Calculated properties

Crystal & Symmetry & Functional & Remark & Magnetization M [μ_B/atom] \\
\hline
barium lead selenide (BaPb$_{26}$Se$_{27}$) & Fm$\bar{3}$m, #225 & HSEsol & - & 0.00 \\
WC-type zirconium monotelluride & - & r²SCAN & - & 0.00 \\
calcium pyroantimonate & Fd$\bar{3}$m, #227 & r²SCAN & - & 0.00 \\
ordered ZnHf$_{0.5}$Ti$_{0.5}$N$_{2}$ & Pc, #7 & r²SCAN & - & 0.00 \\
calcium lead titanium oxide (CaPbTi$_{2}$O$_{6}$) & Amm2, #38 & r²SCAN & - & 0.00 \\
cadmium aluminum telluride (Cd$_{2}$Al$_{2}$Te$_{5}$) & C2, #5 & r²SCAN+rVV10 & - & 0.00 \\
Mn3P & I-4 & r²SCAN & - & 0.00 \\
MnK$_{2}$Se$_{2}$S & P$\bar{1}$, #2 & r²SCAN+rVV10 & - & 0.00 \\
Ti$_{16}$Fe$_{12}$HgCa$_{3}$O$_{48}$ & R3, #146 & r²SCAN+U & the magnetic order is undecided & 0.60 \\
2H-barium nickelate & P6$_{3}$/mmc, #194 & r²SCAN+rVV10 & - & 0.00 \\
Ag2AuF3 & C2/m & r²SCAN & - & 0.11 \\
barium iridium oxide (Ba$_{3}$IrO$_{6}$) & Fm$\bar{3}$m, #225 & r²SCAN & - & 0.00 \\